{"formula": "bilayer with WSeS on top of ZrSSe", "xc": "HSE06 with r²SCAN's spin-orbit shift", "computed band gap of the bottom layer [eV]": 1.376, "computed band gap of the top layer [eV]": 1.904}
{"formula": "Ti₂ZrHfAs₂", "sg": "I4mm", "case": "pressurized to 2.5 GPa", "xc": "MACE-MPA-0 (machine-learned potential)", "min. optical phonon freq. at Γ (imag. as negative) [cm⁻¹]": 101.1}